Computed values

Calculations on Al2CoNi [P4/mmm] with LDA yield a magnetic moment of 0.24 μB per formula unit.
With r2SCAN+rVV10, we obtain for Br6HfRa [R-3] a magnetic moment of 0.00 μB per formula unit.
With PBEsol, we obtain for AlCu2Mo [F-43m] (remark: another spin order may be lower) a magnetic moment of 1.20 μB per formula unit.
Calculations on Sr3PbSe3S [Pm-3m] with HSE06 yield a magnetic moment of 0.00 μB per formula unit.
With SCAN, we obtain for MnPtTe2 [P-3m1] a magnetic moment of 0.00 μB per formula unit.
Calculations on BaCN2 [I4/mcm] with r2SCAN+rVV10 yield a magnetic moment of 0.00 μB per formula unit.
With r2SCAN, we obtain for CoFe7 [I4/mmm] a magnetic moment of 20.27 μB per formula unit.
With r2SCAN+U, we obtain for CaNiSnO(PO4)2 [Pnma] a magnetic moment of 0.00 μB per formula unit.
Calculations on Li7Mn4N8 [P3m1] with r2SCAN (remark: the magnetic order is undecided) yield a magnetic moment of 11.00 μB per formula unit.
With r2SCAN, we obtain for Li4Mg2N2O [P-3m1] a magnetic moment of 0.00 μB per formula unit.
With r2SCAN, we obtain for Fe2SeS3 [P21] a magnetic moment of 0.00 μB per formula unit.
Calculations on A15 IrNb3 with r2SCANh yield a magnetic moment of 0.00 μB per formula unit.
Calculations on CrMoN2 [P4/mmm] with r2SCAN (remark: doubtful; another spin order may be lower) yield a magnetic moment of 1.39 μB per formula unit.
With r2SCAN+rVV10, we obtain for CdSbTl [Pnma] a magnetic moment of 0.00 μB per formula unit.
Calculations on kieserite-type NiSeO4·H2O with r2SCAN+U yield a magnetic moment of 0.00 μB per formula unit.
Calculations on Co3CuNi4 [Cm] with HISS (remark: another spin order may be lower) yield a magnetic moment of 9.65 μB per formula unit.
With HSE06+D3, we obtain for La3O12Sc5 [Ia-3d] a magnetic moment of 0.00 μB per formula unit.
Calculations on NiO6SnTa [P42nm] with r2SCAN+U yield a magnetic moment of 1.00 μB per formula unit.
With r2SCAN+rVV10, we obtain for Li4Cu3Cr6Se12 [P1] a magnetic moment of 19.0 μB per formula unit.
With r2SCAN, we obtain for CNb2Si3Zr3 [Pc] a magnetic moment of 0.00 μB per formula unit.
Calculations on Ce2CsS6 [Amm2] with r2SCAN+rVV10 yield a magnetic moment of 1.00 μB per formula unit.
Calculations on Li2CoSi [F-43m] with r2SCAN yield a magnetic moment of 0.00 μB per formula unit.
Calculations on InS6Sc8Se6 [P-3m1] with r2SCAN yield a magnetic moment of 0.00 μB per formula unit.
Calculations on antiperovskite InNSc3 [Pm-3m] with r2SCAN+rVV10 yield a magnetic moment of 0.00 μB per formula unit.
Calculations on CrCsSe2 [R-3m] with OFR2 (remark: other calculations of this phase find no net moment) yield a magnetic moment of 3.0 μB per formula unit.
With r2SCAN+rVV10, we obtain for Br5HgRb3 [I4/mcm] a magnetic moment of 0.00 μB per formula unit.
Calculations on Cl2Na4O [I4/mmm] with r2SCAN yield a magnetic moment of 0.00 μB per formula unit.
With LDA, we obtain for TiFe6Ge4Si2 [P6/mmm] a magnetic moment of 0.00 μB per formula unit.
With r2SCAN, we obtain for CuF6LiNa2 [P21/c] a magnetic moment of 0.00 μB per formula unit.
Calculations on Ca2O5Ru [P21/c] with HSE06 (remark: the magnetic order is undecided) yield a magnetic moment of 2.0 μB per formula unit.
With r2SCAN, we obtain for Ag3O4 [P21/c] a magnetic moment of 0.6 μB per formula unit.
Calculations on K2NaVF6 [R-3m] with r2SCAN+U yield a magnetic moment of 2.0 μB per formula unit.